Calculated properties

compound; symmetry; theory; result
monoclinic Co7Fe2Zr2Hf; #5; DFT (PBEsol); "volume of the conventional unit cell 305.7 Å³; number of atoms in the cell 24; volume per atom 12.74 Å³"
orthorhombic Ni3Sc2Si6; #65; DFT (PBE); "volume of the conventional unit cell 319.7 Å³; number of atoms in the cell 22"
fluorite-type BaCl2; -; optB88-vdW; volume of the conventional unit cell (12 atoms) 392.8 Å³
La2RuCo3; P63/mmc; r2SCAN meta-GGA; "volume of the conventional unit cell 198.4 Å³; number of formula units Z 2"
Ba5NiO2; I4/mmm; r2SCAN meta-GGA; "volume of the conventional unit cell 632.8 Å³; number of formula units Z 2"
BiSbTe3; R3m; PBE+D3(BJ); "volume of the conventional unit cell (hexagonal axes) 485.6 Å³; number of atoms in the cell 15"
In3PSb2; P3m1; rMS-RPBEl; "volume of the conventional unit cell 195.0 Å³; number of formula units Z 1"
cubic NaPN2; #227; PET-OMat-S (machine-learned potential); "volume of the conventional unit cell 405.5 Å³; number of formula units Z 8; volume per atom 12.67 Å³"
hexagonal AlMg2; #189; r2SCAN meta-GGA; "volume of the conventional unit cell 182.4 Å³; number of formula units Z 3"
orthorhombic ordered Zn0.75Hg0.25S0.75Se0.25; #38; r2SCAN meta-GGA; "volume of the conventional unit cell 349.6 Å³; number of atoms in the cell 16"
cubic BiAuBa2; #225; r2SCAN meta-GGA; volume of the conventional unit cell (Z = 4) 582.9 Å³
tetragonal Ga2FeS4; #82; r²SCAN+rVV10; volume of the conventional unit cell (Z = 2) 290.5 Å³
BiF5; C2221; r²SCAN+D4; "volume of the conventional unit cell 344.9 Å³; number of atoms in the cell 24"
orthorhombic CaB2C4; #38; r2SCAN meta-GGA; "volume of the conventional unit cell (14 atoms) 158.6 Å³; volume per atom 11.33 Å³"
LaRhTe; F-43m; r²SCAN+rVV10; "volume of the conventional unit cell 302.2 Å³; number of formula units Z 4"
monoclinic Mo3NbO11; #14; r²SCAN+rVV10; "volume of the conventional unit cell (60 atoms) 883.2 Å³; volume per atom 14.72 Å³"